When CrPSe₃S (C2/m, no. 12) (temp. 600 K) is calculated with r²SCAN+rVV10, the phononic part of the thermal conductivity for heat flow along the crystallographic a axis is 3.3 W m-1 K-1, the κ_lat (b axis) is 2.2 W m-1 K-1 and the κL along c is 0.58 W m-1 K-1. When BaErAgSe3 (Cmcm) (at 300 K) is calculated with r²SCAN+rVV10, the phononic part of the thermal conductivity for heat flow along the crystallographic a axis is 2.4 W m-1 K-1, the κ_lat (b axis) is 1.3 W m-1 K-1 and the κL along c is 1.5 W m-1 K-1. When Li3AsO4 (Pmn21) (at 600 K) is calculated with r2SCAN, the phononic part of the thermal conductivity for heat flow along the crystallographic a axis is 6.8 W m-1 K-1, the κ_lat (b axis) is 5.4 W m-1 K-1 and the κL along c is 8.3 W m-1 K-1. We ran r²SCAN+rVV10 on C₁₆H₆O₁₀Ti₂ (I4₁22, no. 98) (temp. 300 K) and found that its phononic part of the thermal conductivity for heat flow along the crystallographic a axis is 0.67 W m-1 K-1 and its κ_lat (b axis) is 0.67 W m-1 K-1. When Al₂TeSe₄ (I4/m, no. 87) (temp. 600 K) is calculated with r²SCAN+rVV10, the lattice thermal conductivity κL is 2.4 W m-1 K-1, the isotopically pure lattice thermal conductivity is 2.4 W m-1 K-1, the κph with boundary scattering for 100 nm grains is 1.7 W m-1 K-1, the lattice thermal diffusivity (D_lat) is 1.5 mm²/s, the volumetric heat capacity at constant volume is 1.57 MJ/(m³ K) and the anharmonic linewidth/frequency (heat-capacity-weighted, %) is 2.7. We ran r2SCAN on CdVO₃Cl (Pnma, no. 62) (temp. 300 K) and found that its lattice thermal conductivity κL is 1.9 W m-1 K-1, its isotopically pure lattice thermal conductivity is 1.9 W m-1 K-1, its κph with boundary scattering for 100 nm grains is 1.7 W m-1 K-1, its lattice thermal diffusivity (D_lat) is 0.96 mm²/s, its volumetric heat capacity at constant volume is 1.99 MJ/(m³ K) and its anharmonic linewidth/frequency (heat-capacity-weighted, %) is 4.6. We ran r2SCAN on strontium calcium zinc phosphide (SrCaZnP₂) (Cmc2₁, no. 36) (temp. 300 K) and found that its lattice thermal conductivity κL is 3.2 W m-1 K-1, its isotopically pure lattice thermal conductivity is 3.2 W m-1 K-1, its κph with boundary scattering for 100 nm grains is 2.2 W m-1 K-1, its lattice thermal diffusivity (D_lat) is 1.9 mm²/s, its volumetric heat capacity at constant volume is 1.65 MJ/(m³ K) and its anharmonic linewidth/frequency (heat-capacity-weighted, %) is 2.1. When tantalum niobium oxide (TaNbO₅) (Cc, no. 9) (temp. 300 K) is calculated with r2SCAN, the phononic part of the thermal conductivity for heat flow along the crystallographic a axis is 3.5 W m-1 K-1, the κ_lat (b axis) is 2.6 W m-1 K-1 and the κL along c is 2.2 W m-1 K-1. We ran r2SCAN on PbSeO4 (P21/c) (at 300 K) and found that its phononic part of the thermal conductivity for heat flow along the crystallographic a axis is 1.0 W m-1 K-1, its κ_lat (b axis) is 0.77 W m-1 K-1 and its κL along c is 0.87 W m-1 K-1. When Cu₂MnSiS₄ (I4̄2m, no. 121) (temp. 600 K) is calculated with r2SCAN, the phononic part of the thermal conductivity for heat flow along the crystallographic a axis is 2.6 W m-1 K-1, the κ_lat (b axis) is 2.6 W m-1 K-1 and the κL along c is 2.3 W m-1 K-1. We ran r²SCAN+rVV10 on silver tin telluride (Ag₂SnTe₃) (Cmc2₁, no. 36) (temp. 300 K) and found that its lattice thermal conductivity κL is 0.62 W m-1 K-1, its isotopically pure lattice thermal conductivity is 0.62 W m-1 K-1, its κph with boundary scattering for 100 nm grains is 0.48 W m-1 K-1, its lattice thermal diffusivity (D_lat) is 0.50 mm²/s, its volumetric heat capacity at constant volume is 1.23 MJ/(m³ K) and its anharmonic linewidth/frequency (heat-capacity-weighted, %) is 6.8. When yttrium niobium sulfide (YNb₃S₆) (P6₃/mcm, no. 193) (temp. 300 K) is calculated with r2SCAN, the lattice thermal conductivity κL is 12 W m-1 K-1, the isotopically pure lattice thermal conductivity is 12 W m-1 K-1, the κph with boundary scattering for 100 nm grains is 6.4 W m-1 K-1, the lattice thermal diffusivity (D_lat) is 6.6 mm²/s, the volumetric heat capacity at constant volume is 1.78 MJ/(m³ K) and the anharmonic linewidth/frequency (heat-capacity-weighted, %) is 0.46.